Formula; Symmetry; System; Method; Remark; Result
Hg2Se3Zn; Cc; vacancy on the Se sublattice, 4a position (0.15, 0.09, 0.39), optimal growth conditions for forming this defect; r²SCAN+rVV10 with HSE06 band edges; further charges may be stable; "formation energy at the VBM for charge state +2 0.30 eV; formation energy at the VBM for charge state 0 1.17 eV"
Pd3Zn; Pm-3m; -; GGA-PBEsol; without LO-TO splitting; highest phonon wavenumber at q = 0 (without LO–TO splitting) 230 cm⁻¹
CoIr5; P-62m; -; r²SCAN; -; D(EF) 0.84 per eV per atom
Ti7TaC8; Fm-3m; -; r²SCAN; -; "αV/3 at 300 K 5.9 ppm/K; linear thermal expansivity α averaged over the range 300–1000 K 7.4 ppm/K; direction-averaged linear thermal expansivity at 300 K from a full quasi-harmonic calculation 6.0 ppm/K; average Gruneisen parameter at 300 K 1.67; (∂P/∂T)_V at 300 K 4.7 MPa/K; zero-point lattice expansion ΔV/V 0.72 % of volume"
BaMg2MnSe4; Cmcm; -; r²SCAN+rVV10; -; "E_hull 83 meV/atom; cohesive energy (E_coh) 4.01 eV/atom; volumetric mass density 4.74 g/cm³"
Co8Zn; I4/mmm; -; r²SCAN; -; ΔHf 0.02 eV/atom
Cu2CdSi0.25Ge0.75S4; Pmn2_1; random alloy; r²SCAN; -; "ΔH_mix 0.6 meV/atom; mixing enthalpy interaction parameter 0.025 eV per shared site; volumetric mass density 4.54 g/cm³; excess volume relative to Vegard's law 0.0 %"
Al3FeRh2; P4/mmm; double counting: fixed, bands: r2scan, kelvin: 600; r²SCAN+DMFT at 600 K with a fixed double counting, paramagnetic; -; "gap in the paramagnetic DMFT spectral function 0.0 eV; DMFT long-time local moment along one axis in the paramagnetic state, maximum over sites 0.52 μB; max. local √⟨m_z²⟩ (DMFT) 1.68 μB"
GaInMgSe4; I-4; -; HSE; -; computed smallest direct gap 2.51 eV
AgF6PdTl2; I4/m; -; r²SCAN; -; "Drude plasma frequency 1.69 eV; root mean square (RMS) electron velocity on the Fermi surface 3.54 ×10⁵ m/s; product of resistivity and mean free path 66.1 ×10⁻¹⁶ Ω m²; minimum plasma frequency 1.65 eV; max. plasma freq. 1.71 eV; electrical resistivity times electron mean free path (ρ·λ) for transport along the best axis 65.0 ×10⁻¹⁶ Ω m²"
AgAu2Sr2; Immm; -; r²SCAN; -; "elastic constant C11 75.3 GPa; elastic constant C12 46.9 GPa; elastic constant C13 35.4 GPa; elastic constant C22 69.8 GPa; elastic constant C23 37.0 GPa; elastic constant C33 75.7 GPa"
Cr2O8PbRb2; R-3m; electrons; HSE06+SOC; -; "Seebeck coefficient α for a doping density of 1e+18/cm³ at 600 K -665 μV/K; Seebeck coefficient α for a doping density of 1e+19/cm³ at 600 K -467 μV/K; Seebeck coefficient α for a doping density of 1e+20/cm³ at 600 K -269 μV/K; Seebeck coefficient α for a doping density of 1e+21/cm³ at 600 K -86 μV/K"
CrO6SnV; P4_2nm; T = 300 K; r²SCAN+U; -; "heat-carrier mean free path (median) 29 nm; κ-weighted median phonon speed 3.9 km/s; median lifetime of the phonons responsible for heat conduction 6.7 ps"
C15H15N5O2; P-1; -; r²SCAN+rVV10; -; "occupation n_2p per C atom 2.8; C 2p-band center vs. VBM (occupied states) -4.96 eV; occupation n_1s per H atom 0.7; H 1s-band center vs. VBM (occupied states) -5.76 eV; occupation n_2p per O atom 4.4; O 2p-band center vs. VBM (occupied states) -3.91 eV"
Cu(IO3)2; P21/m; (001) surface, ending in 2 O over I; r²SCAN+rVV10; -; "energy per unit area to cleave the crystal 40.3 meV/Å²; mean in-plane tensile surface stress 0.1 N/m"
Mn2GeSe4; Pnma; at 300 K; r²SCAN; -; "lattice thermal conductivity κL 1.6 W m-1 K-1; isotopically pure lattice thermal conductivity 1.7 W m-1 K-1; κ_lat (grain size 100 nm) 1.3 W m-1 K-1; phonon thermal diffusivity 0.97 mm²/s; isochoric heat capacity per unit volume 1.68 MJ/(m³ K); heat-capacity-weighted anharmonic linewidth-to-frequency ratio in percent 2.8"
CuPdSbS3; P212121; Sn on Sb's site, in the growth that favours it most; r²SCAN with HSE06 band edges; further charges may be stable; "formation energy at the VBM for charge state +1 1.02 eV; formation energy at the VBM for charge state -1 1.04 eV"
melt-quenched amorphous Si0.46B0.15C0.11N0.28 (ρ = 2.865 g/cm³); -; -; r²SCAN+rVV10; a learned potential made the glass; P 2.5 GPa
AlLa5Te4; I4/m; -; r²SCAN+rVV10; -; cell volume per atom 33.8 Å^3/atom
dimagnesium tricarbide (Mg2C3); C2/m; electrons; r²SCAN+SOC; -; "Seebeck coefficient α for a doping density of 1e+18/cm³ at 600 K -555 μV/K; Seebeck coefficient α for a doping density of 1e+19/cm³ at 600 K -361 μV/K; Seebeck coefficient α for a doping density of 1e+20/cm³ at 600 K -198 μV/K; Seebeck coefficient α for a doping density of 1e+21/cm³ at 600 K -89 μV/K"
BaSrMnSe3; Pnma; at 300 K; r²SCAN+rVV10; -; "lattice thermal conductivity κL 1.5 W m-1 K-1; isotopically pure lattice thermal conductivity 1.5 W m-1 K-1; κ_lat (grain size 100 nm) 1.2 W m-1 K-1; phonon thermal diffusivity 1.0 mm²/s; isochoric heat capacity per unit volume 1.41 MJ/(m³ K); heat-capacity-weighted anharmonic linewidth-to-frequency ratio in percent 1.6"
TaTe3; Cmcm; -; PBEsol+SOC; -; "plasma frequency along the a axis 4.2 eV; plasma frequency along the b axis 1.6 eV; plasma frequency ωp along c 2.3 eV"
ordered Mg0.5Cd0.5Te; R3m; substitutional Al impurity at the Mg site; HSE; -; "donor level (1+/0) above Ev 2.19 eV; donor level (1+/0) below Ec 0.03 eV"
InPtPu; P-62m; -; r²SCAN; -; asymmetry parameter η of the In EFG tensor 0.47